Calculated properties

| crystal | symmetry | case | method | remark | result |
|---|---|---|---|---|---|
| Br3 Hf2 I3 | P-62m | - | r²SCAN+rVV10 | - | energy above hull (E$_{hull}$) 9 meV/atom; atomisation energy per atom 4.01 eV/atom; density 5.81 g/cm3; E$_{form}$ (SOC) -1.226 eV/atom |
| K2Ag2ThS4 | C2/m | +1.6% uniaxial strain along [100], other dimensions held | SevenNet-0 (machine-learned potential) | without LO-TO splitting | highest-frequency Γ mode without LO–TO splitting 266 cm⁻¹ |
| Sn1 Y1 Zr1 | P4/nmm | - | HSE06 | - | frequency of the lowest Γ-point optical mode (negative values denote imaginary frequencies) 84.51 cm⁻¹ |
| Cd1 Mg1 S2 | P-4m2 | - | r²SCAN shifted to the HSE06 gap | - | absorption threshold for vertical transitions at α = 1 μm⁻¹ 3.18 eV; calculated absorption threshold measured from the band-gap energy 0.03 eV; absorption threshold for vertical transitions at α = 10 μm⁻¹ 4.21 eV; linear absorption coefficient (direct transitions, 589 nm) 0.00 per μm; theoretical maximum power conversion efficiency of a 0.5 μm thick solar cell from direct absorption 2.8 % |
| Ir1 O1 Sr6 | P-31m | - | r²SCAN | - | lattice parameter a 7.229 Å; lattice parameter c 7.117 Å; density 3.784 g/cm3; mean NN distance 2.706 Å; shortest Ir–neighbor distance in the first coordination shell 2.866 Å; longest Ir–X distance (X = first-shell neighbor) 2.866 Å |
| B1 Ge1 Li1 O4 | I-4 | vacancy on the lithium sublattice | r²SCAN with HSE06 band edges | further charges may be stable | ZPL position for electron capture by a center of charge 0 4.89 eV; relaxation energy for electron capture in charge state 0 1.48 eV; mean phonon energy E$_{ph}$ for capture of an electron by the 0 charge state 87 meV; lower bound to the Huang-Rhys S factor for electron capture at a centre in charge state 0 17.1; classical activation energy for non-radiative electron capture by a centre of charge 0 1.96 eV; luminescence peak if a centre of charge 0 captures an electron radiatively 3.41 eV |
| Ag2 Hg1 S2 Sn1 Te2 | C2 | - | HSE06 + spin-orbit coupling | - | electrical conductivity per relaxation time σ/τ of the undoped material at 300 K 1.1e-05 ×10¹⁸ per Ω m s; electrical conductivity per relaxation time σ/τ of the undoped material at 600 K 0.010 ×10¹⁸ per Ω m s; electrical conductivity per relaxation time σ/τ of the undoped material at 900 K 0.13 ×10¹⁸ per Ω m s |
| La2Sc4Si3O2 | I4/mmm | - | r²SCAN | - | real dielectric function ε$_{1}$(633 nm) 7.6; ε$_{2}$ at 633 nm 13 |
| Li4TiF7 | Imm2 | - | r²SCAN+U | - | average Li Bader charge 0.91 e; average Ti Bader charge 2.23 e; average F Bader charge -0.84 e |
| K2MnBr4Cl2 | C2/m | - | HSE06 | - | calculated bandgap 1.21 eV |
| mixed-valence perovskite CsAuBr3 | - | - | r²SCAN+rVV10 | - | Bader volume averaged over Cs sites 39.4 Å³; Bader volume averaged over Au sites 21.2 Å³; Bader volume averaged over Br sites 35.1 Å³ |
| Ca1 Ge1 Zn1 | P6$_{3}$/mmc | - | r²SCAN | - | volume per atom 21.6 A^3/atom |